With GGA-PBEsol, we obtain for Al3 In1 N3 P1 [No. 156] a lowest zone-centre optic mode frequency (negative when imaginary) of 84.00 1/cm.
With PET-OMAD-S (machine-learned potential), we obtain for lead mercury zinc sulfide (PbHg<sub>2</sub>ZnS<sub>4</sub>) [No. 121] a lowest zone-centre optic mode frequency (negative when imaginary) of 20.39 1/cm.
Calculations on the Ti-Co-Pd compound Ti<sub>4</sub>CoPd [No. 65] with HSE yield a lowest zone-centre optic mode frequency (negative when imaginary) of 141.1 1/cm.
Calculations on the Ti-Ni-Cu-Al compound TiNiCuAl [No. 216] ((001) plane strained biaxially by +1%) with HSE yield a lowest zone-centre optic mode frequency (negative when imaginary) of 127.6 1/cm.
With MACE-MPA-0 (machine-learned potential), we obtain for K2HfRuO6 [Fm-3m, #225] a lowest zone-centre optic mode frequency (negative when imaginary) of 143.8 1/cm.
With GGA-PBEsol, we obtain for H1 I1 N2 Sr4 [No. 166] a lowest zone-centre optic mode frequency (negative when imaginary) of 41.87 1/cm, a mean high-frequency relative permittivity of 5.788, a mean long-wavelength refractive index of 2.406 and a signed birefringence (n<sub>ε</sub> − n<sub>ω</sub>) of -0.016.
With r²SCAN, we obtain for Al1 As3 N1 Sb3 [No. 8] ((001) plane strained biaxially by +1.5%) (remark: doubtful: it relaxed to a cell whose proportions differ from the given one's by over 8%) a lowest zone-centre optic mode frequency (negative when imaginary) of 29.56 1/cm.
Calculations on mercury gallium selenide (HgGa<sub>2</sub>Se<sub>4</sub>) [No. 111] with r²SCAN yield a lowest zone-centre optic mode frequency (negative when imaginary) of 41.90 1/cm.